Ti₂Co [#227], Nb replacing Ti (6-fold site), 1 in 16 | HSE06 hybrid DFT | substitution energy 0.39 eV
K₃Ho(PO₄)₂ [#11] | HSE06 hybrid DFT (remark: 4f levels left out) | calculated least direct gap 7.11 eV
TaSnS4 [P21/m], sheet, 2 layers | r2SCAN+D3(BJ) | cleavage energy 0.38 J/m2
Pd₂Pt₅Al [#55] | r2SCAN meta-GGA | permittivity at 633 nm (ε1) -17 | permittivity at 633 nm (ε2) 25
Cs2NaInBi2 [Ibam] | r2SCAN+rVV10 | shear modulus 7.5 GPa | Young's modulus 19.6 GPa | Poisson ratio 0.30 | density 5.61 g/cm³ | hydrostatic bulk modulus 16.7 GPa | universal anisotropy index 2.0
Ca₂AlRuO₆ [#123] | HSE06 hybrid DFT | calculated band gap 2.30 eV
Tl₂MnF₆ [#225] | r2SCAN + SOC | magnetic anisotropy constant -0.0086 MJ/m³ | magnetic anisotropy energy -0.0082 meV per magnetic atom
CuNi3O6 [Cmmm] | r2SCAN+DMFT at 600 K, paramagnetic | instantaneous local moment by DMFT 1.318 μB | paramagnet's gap by DMFT 0.0 eV
Mg₄PtCu₂ [#166] | r2SCAN meta-GGA | states at the Fermi level 0.36 per eV per atom
amorphous B₀.₆₉H₀.₂₁N₀.₁ (mass density 1.824 g cm⁻³) | r2SCAN+rVV10 (remark: a learned potential made the glass; the alloy has partly unmixed) | harmonic heat capacity (100 K) 0.196 J/(g K) | harmonic heat capacity (150 K) 0.419 J/(g K) | harmonic heat capacity (200 K) 0.678 J/(g K) | harmonic heat capacity (250 K) 0.937 J/(g K) | harmonic heat capacity (300 K) 1.17 J/(g K) | harmonic heat capacity (400 K) 1.55 J/(g K)
Cu₂AlBO₄ [#82] | SevenNet-l3i5 (machine-learned potential) | lowest optical phonon at the zone centre (negative if imaginary) -45.84 cm⁻¹
Cr₂TiSe₆ [#12] | r2SCAN+rVV10 | shear modulus 14.3 GPa | Young's modulus 38.2 GPa | Poisson ratio 0.34 | density 5.39 g/cm³ | hydrostatic bulk modulus 36.7 GPa | universal anisotropy index 5.9
Ba₃AgF₇ [#63] | r2SCAN meta-GGA | calculated band gap 3.36 eV
GaSe₂ [#2] | HSE06 hybrid DFT | calculated band gap 1.34 eV
cubic BaF₂(110)/zinc-blende ZnTe(110) | r2SCAN+rVV10 with HSE06 band edges | valence offset (film less substrate) -5.04 eV | conduction offset (film less substrate) 1.76 eV
C₂H₈Ag₂ClN₅O₃S₂ [#2] | r2SCAN+rVV10 | hydrostatic bulk modulus 17.6 GPa
Sb₂O₂S [#11] | r2SCAN+rVV10 | electron density of states mass 3.1 m_e | effective density of conduction states at 300 K 1.4e+20 per cm³ | distance to the next conduction band 0.53 eV | hole mass 3.7 m_e | hole density of states mass 5.8 m_e | effective density of valence states at 300 K 3.5e+20 per cm³
KHSe₃ [#2] | r2SCAN+rVV10 | nearest neighbours (H–Se) 1.48 Å | nearest neighbours (Se–Se) 2.40 Å | nearest neighbours (K–Se) 3.25 Å
ordered Sr₀.₂₅Ca₀.₇₅Pt₂ [#160] | r2SCAN meta-GGA | nearest neighbours (Pt–Pt) 2.70 Å | nearest neighbours (Ca–Pt) 3.14 Å | nearest neighbours (Sr–Pt) 3.19 Å
V₃OF₁₁ [#4] | r2SCAN+U+rVV10 | density 3.45 g/cm³
RbK₂PdF₅ [#127] | r2SCAN meta-GGA | quadrupole coupling size (K) 3.57 MHz | highest NQR line (K) 1.81 MHz
ordered MgSnAs₁.₅P₀.₅ [#5], at 300 K | r2SCAN+rVV10 | frequency below which heat is carried in 100 nm grains (50%) 52 cm-1 | frequency below which heat is carried in 100 nm grains (90%) 128 cm-1
GeSb₄Se₇ [#164] | r2SCAN+rVV10 shifted to the HSE06 gap | refractive index at long wavelengths 5.07 | electronic permittivity 25.7 | refractive index at 589 nm 6.09 | birefringence at long wavelengths 0.335 | birefringence at 589 nm 0.287 | onset of direct absorption at 1 per μm 0.78 eV
Ba₂H₃F [#26] | r2SCAN shifted to the HSE06 gap | onset of direct absorption at 1 per μm 4.81 eV | calculated onset above band gap 0.14 eV | onset of direct absorption at 10 per μm 4.96 eV | direct absorption at 589 nm 0.00 per μm | efficiency of an ideal solar cell 0.5 μm thick by direct absorption 0.0 %
nitronium nitrate (N₂O₅) | r2SCAN+rVV10 | nearest neighbours (N–O) 1.12 Å
P63/mmc Ti3SiC2(0001) on F-43m AlAs(111)A | r2SCAN+rVV10 (remark: this method failed a lab check: work of separation) | work of separation 3.00 J/m²
TaWCo₆ [#25], +1% biaxial strain in the (001) plane | EAM (force field) | volume 12.3 Å³/atom
MnP₂S₈ [#2] | r2SCAN+rVV10 | formation energy -0.31 eV/atom
CrAgSe₄ [#10] | MACE-MPA-0 (machine-learned potential) | shear modulus (Hill average) 18.65 GPa | Young's modulus (Hill average) 46.73 GPa | highest zone-centre vibration of the computed cell 213.7 cm⁻¹ | Poisson's ratio (Hill average) 0.253 | longitudinal speed of sound in a polycrystal 3.189 km/s | transverse speed of sound in a polycrystal 1.833 km/s
tetragonal Pd₄S(001)/bcc W(100) interface | r2SCAN+rVV10 | work of separation 5.48 J/m² | shortest distance across 2.64 Å | contact potential 0.349 eV
Sr₃Ag₂S₄ [#186] | r2SCAN+rVV10 | density 4.59 g/cm³ | energy above competing phases 26 meV/atom | cohesive energy 4.38 eV/atom
chalcopyrite CdSiAs₂, on the r2SCAN structure | DD-RSH-CAM with spin-orbit coupling | calculated least direct gap 1.46 eV; vs lab value: band gap = 1.6 eV